Crystal	Symmetry	Functional	Remark	Result
Ni₄V₉O₂₇	P1	r2SCAN+U	the magnetic order is undecided	magnetic moment per formula unit 7.00 μB
Lu₁₀Mg₃Ti₃O₂₄	P-1	r2SCANh	-	total magnetic moment 0.00 μB per formula unit
ZrTi₂S₆	P-31m	optB86b-vdW	-	total magnetic moment 0.00 μB per formula unit
Sc₁₆PoTe₈S₁₅	Cmm2	HSEsol	-	magnetic moment 0.00 μB/formula unit
K3Si2F11	Cmme	r2SCAN+rVV10	-	total spin moment 0.00 μB per formula unit
Pr₂Ta₂O₇Cl₂	C2/m	r2SCAN	4f moments left out	net moment per formula unit 0.00 μB
AcMgTe	I4/mmm	r2SCAN+rVV10	-	net magnetic moment 0.00 μB per formula unit
Cu2Fe2Mo3O12	Pbcn	r2SCAN+U	-	total magnetic moment 0.00 μB per formula unit
MoCo₂Pt	I-4m2	HSE06	-	magnetic moment 3.25 μB per formula unit
V₃CrO₈	Cmmm	revPBE	another spin order may be lower	magnetic moment per formula unit 4.99 μB
Cu₂MoO₃	P3	r2SCAN	-	magnetic moment per formula unit 0.00 μB
Gd₂Pt₂Cd	P4/mbm	r2SCAN	the magnetic order is undecided	magnetic moment 0.00 μB per formula unit